Simulation summary

According to r²SCAN+rVV10, KTlTe$_5$ (space group Cm) has a field gradient Vzz (K) of -0.74 ×10²¹ V/m², a field gradient's asymmetry (K) of 0.50, a quadrupole coupling size (K) of 1.08 MHz, a highest NQR line (K) of 0.561 MHz, a field gradient Vzz (Tl) of 7.54 ×10²¹ V/m² and a field gradient's asymmetry (Tl) of 0.94. At the r²SCAN+rVV10 level, Ba$_2$HgThS$_5$ (space group Cmc2$_1$) shows a nearest neighbours (Hg–S) of 2.44 Å, a nearest neighbours (Th–S) of 2.71 Å and a nearest neighbours (Ba–S) of 3.10 Å. According to r²SCAN+rVV10, Rb$_3$AuI$_2$ (space group Immm) has an electron mass (along a) of 0.46 m_e, an electron mass (along b) of 3.3 m_e and an electron mass (along c) of 7.5 m_e. According to r²SCAN+rVV10 with HSE06 band edges, P42/nmc ZrO2(001) on I4/mmm CaO2(001) has a valence offset (film less substrate) of -1.60 eV and a conduction offset (film less substrate) of -1.02 eV. According to r²SCAN, Co$_6$GeSi (space group P4/mmm) has an electrons per atom (filled shells, Si 3p) of 3.3 and a band centre from the Fermi level (filled shells, Si 3p) of -5.07 eV. At the PBEsol level, InGa (space group P$\bar{6}$m2) (remark: without LO-TO splitting) shows a highest zone-center phonon of 147 cm⁻¹. At the r²SCAN+U shifted to the HSE06 gap level, Tl2Ni(SeO4)2·6H2O (space group P21/c) shows a refractive index at long wavelengths of 1.70, an electronic permittivity of 2.89, a refractive index at 589 nm of 1.72, a birefringence at long wavelengths of 0.008, a birefringence at 589 nm of 0.008 and a Abbe number of 39. Measurements on it find a refractive index of 1.656 (at 589 nm, greatest principal value) and a size of the birefringence of 0.0182 (monoclinic Tutton's salt, single crystal, at 589 nm). According to mTASK, the (110) surface of beta-PbO2 (space group P42/mnm) (14.1 Å film) has a theoretical band gap of 0.35 eV. Experiment gives bulk PbO2 (β, P42/mnm) an optical gap of 1.7 eV.